Calculated properties

| formula | symmetry | theory | result |
|---|---|---|---|
| B10H10Li2 | P6422 | DFT-r2SCAN | vibrational entropy (50 K) 13 J/(mol K); vibrational entropy (100 K) 42 J/(mol K); vibrational entropy (200 K) 103 J/(mol K); vibrational entropy (298 K) 172 J/(mol K); vibrational entropy (600 K) 381 J/(mol K); vibrational entropy (1000 K) 592 J/(mol K) |
| Cr5FeRh6 | Immm | DFT-r2SCAN | cohesive energy 4.72 eV/atom; states at Fermi level 0.98 per eV per atom; unenhanced Sommerfeld coefficient 27.7 mJ/(mol K²); density 9.59 g/cm³ |